First-principles data

formula	symmetry	case	theory	remark	formation energy E$_f$ [eV]
ordered MoS₀.₂₅Se₀.₂₅Te₁.₅	Cm	point defect Te_Mo× (site 3 of 4), 24-atom cell, from the pure elements	HSE06	doubtful: it includes the strain energy of another functional's geometry	4.09
Pt3TeS2Se3	P3m1	neutral Se vacancy (site 3 of 3), 36-atom cell, from the pure elements	r2SCAN+D3(BJ)	-	2.05
trigonal Zr$_2$Sn$_2$S$_3$Se$_5$	P3m1, No. 156	neutral tin antisite on the selenium site ($\mathrm{Sn_{Se}}$) (site 5 of 5), supercell size: 36 atoms, reference: pure elements	HSE06	doubtful: it includes the strain energy of another functional's geometry	3.95
triclinic Hf$_2$Zr$_2$S$_5$Te$_3$	P1, No. 1	neutral tellurium antisite on the sulfur site ($\mathrm{Te_{S}}$) (site 4 of 5), supercell size: 24 atoms, reference: pure elements	LDA	doubtful: it includes the strain energy of another functional's geometry	1.20